First-principles data

crystal & space group & theory & result \\
\hline
Sr2Ni5Si4 & C2/m & r2SCAN meta-GGA & unit cell volume 370.0 Å³; number of formula units Z 2; volume per atom 16.82 Å³ \\
Li3Cu2 & Fmmm & PET-MAD-S 1.6 (machine-learned potential) & cell volume V (20 atoms) 300.1 Å³; volume per atom 15.01 Å³ \\
RbCo$_3$O$_6$ & C2/m & HSE06 hybrid DFT & conventional cell volume (Z = 2) 272.0 Å³ \\
Sr$_2$Bi$_3$ & Pnna & r2SCAN meta-GGA & unit-cell volume (Z = 4) 714.9 Å³ \\